At the r2SCAN+rVV10 level, NbGa3(101) on a GeSe(100) substrate shows a minimum distance across the interface d_min of 2.54 Å and an interface dipole (ID) of 0.39 eV.
According to r2SCAN+rVV10, TiSi(001) on an Ag2MoO4(111) substrate has a minimum distance across the interface d_min of 1.91 Å and an interface dipole (ID) of -0.56 eV.
At the r2SCAN+rVV10 level, NbIr3(110) on a Ca3SiO(100) substrate shows a minimum distance across the interface d_min of 2.35 Å and an interface dipole (ID) of 2.94 eV.
According to r2SCAN+rVV10, P63/mmc C(0001) on Pnma BiCuS2(001) has a minimum distance across the interface d_min of 3.26 Å and an interface dipole (ID) of -0.519 eV.
According to r2SCAN+rVV10, Fm-3m TaN(100) on F-43m BN(110) has a minimum distance across the interface d_min of 2.01 Å and an interface dipole (ID) of -2.45 eV.
At the r2SCAN+rVV10 level, MgAl2O4(100) on a tetragonal HfO2(001) substrate shows a minimum distance across the interface d_min of 1.80 Å.
At the r2SCAN+rVV10 level, Ti(0001) on a hexagonal Si3N4(10-10) substrate shows a minimum distance across the interface d_min of 2.16 Å and an interface dipole (ID) of -0.416 eV.
According to r2SCAN+rVV10, ZrRu(110) on an AlGaN2(010) [wurtzite (10-10)] substrate, coincidence cell 3 has a minimum distance across the interface d_min of 2.17 Å and an interface dipole (ID) of -0.144 eV.
According to r2SCAN+rVV10, cubic TaN(100) on a cubic C(111) substrate has a minimum distance across the interface d_min of 1.49 Å.
At the r2SCAN+rVV10 level, TbTe(100) on an Y3Al5O12(100) substrate shows a minimum distance across the interface d_min of 2.11 Å and an interface dipole (ID) of 0.52 eV.
According to r2SCAN+rVV10, CuNbO3(021) on an InSb(111)A substrate, coincidence cell 3 has a minimum distance across the interface d_min of 2.23 Å and an interface dipole (ID) of 0.707 eV.
At the r2SCAN+rVV10 level, Ti(0001) on a CaB2O4(101) substrate shows a minimum distance across the interface d_min of 1.98 Å and an interface dipole (ID) of 1.74 eV.
According to r2SCAN+rVV10, Zr3Al3C5(0001) on a MgO(100) substrate has a minimum distance across the interface d_min of 1.99 Å and an interface dipole (ID) of 1.32 eV.
At the r2SCAN+rVV10 level, Cu3Al(100) on a SiO2(101) (I-42d) substrate shows a minimum distance across the interface d_min of 1.80 Å and an interface dipole (ID) of -0.19 eV.
According to r2SCAN+rVV10, Au(110) on a trigonal La2O3(01-11) substrate, coincidence cell 4 has a minimum distance across the interface d_min of 2.23 Å and an interface dipole (ID) of 1.57 eV.
At the r2SCAN+rVV10 level, I41/amd Sn(110) on Cmmm Ta5B6(010) shows a minimum distance across the interface d_min of 2.30 Å.